Within HSE06, ZrCrCuS4 (Imma) is found to have a theoretical band gap of 0.9 eV.

CaTiF6 (C2/m) was studied in mBEEF, where its theoretical band gap equals 5.4 eV.